Within DFT-r2SCAN, trigonal LaCu2InO4 [P-3m1, no. 164] is found to have a gap slope with pressure of 46.4 meV/GPa, a computed gap slope with log volume of -5.14 eV, a computed least direct gap slope with log volume of -6.15 eV and a hydrostatic bulk modulus of 111 GPa. the tetragonal SrCu2SiS4 (100) surface [I-42m, no. 121] (9.2 Å film) was studied in HSE03, where its surface ionization energy equals 5.6 eV. Within r²SCAN with HSE06 band edges, interstitial H in hexagonal Li2O2 [P6_3/mmc, no. 194] is found to have a unpaired electrons (charge +1) of 0.00, a unpaired electrons (charge 0) of 1 and a unpaired electrons (charge -1) of 0.00. The 119Sn Mössbauer spectrum of cubic CaPd4Sn12 [Im-3, no. 204] was studied in DFT-r2SCAN, where its isomer shift against CaSnO3 or SnO2 (Sn) equals 2.27 mm/s, its quadrupole splitting (Sn) equals 0.75 mm/s, its field gradient Vzz (Sn) equals 7.93 ×10²¹ V/m² and its field gradient's asymmetry (Sn) equals 0.98. A Sn atom occupying a Si lattice site in thortveitite-type Y2Si2O7 (1 in 6) was studied in evGW@r²SCAN, where its computed widest gap near the Fermi level equals 7.359 eV and its computed gap between filled and empty levels equals 7.359 eV. orthorhombic ScHf3N4 [Cmmm, no. 65] was studied in DFT-r2SCAN, where its bulk modulus equals 264 GPa. As measured, Zr3Sn (A15, Pm-3n) has a band gap of 0 eV (a metal, no gap). Zr3Sn [Cmcm] was studied in DFT-HSE06, where its computed band gap equals 0.0 eV. tetragonal ordered ZnGa0.5Al4.5 [P4/mmm, no. 123] was studied in DFT-r2SCAN, where its interband ε2 (0.5 eV) equals 149, its interband ε2 (0.75 eV) equals 92, its interband ε2 (1 eV) equals 32, its interband ε2 (1.25 eV) equals 17, its interband ε2 (1.5 eV) equals 16 and its interband ε2 (2 eV) equals 37.